First-principles data

[r2SCAN+rVV10] monoclinic Pr3OsI3 in P21/m, monoclinic: bulk modulus K = 28 GPa
[r2SCAN] rhombohedral B4C: bulk modulus K = 234 GPa; vs observed: bulk modulus = 254 GPa (rhombohedral, 298 K)